We ran PET-OMAD-S (machine-learned potential) on Sn7Si [P-43m] and found that its unit cell volume is 261.2 Å³ and its number of formula units Z is 1.

We ran rev-vdW-DF2 on YOBr [Pmmn] and found that its unit cell volume is 142.7 Å³ and its number of formula units Z is 2.

We ran DFT-PBE on Ga5P2As3 [R3m, no. 160] and found that its unit cell volume (hexagonal axes) is 676.2 Å³ and its number of formula units Z is 3.

We ran vdW-DF-cx on ReTe2 [P63/mmc, no. 194] and found that its unit cell volume (6 atoms) is 154.6 Å³.

When D024 HfPd3 is calculated with revTPSS, the unit cell volume is 247.7 Å³ and the number of atoms in the cell is 16.

When BaCu2 [Cmmm, no. 65] is calculated with SevenNet-0 (machine-learned potential), the unit cell volume (6 atoms) is 153.5 Å³.

We ran SevenNet-0 (machine-learned potential) on Co3Si2Ge2 [Cm, no. 8] and found that its unit cell volume (Z = 2) is 186.8 Å³ and its volume per atom is 13.34 Å³.

We ran SevenNet-0 (machine-learned potential) on MgTi3Ir2NiIn2 [Amm2, no. 38] and found that its unit cell volume is 302.1 Å³, its number of formula units Z is 2 and its volume per atom is 16.79 Å³.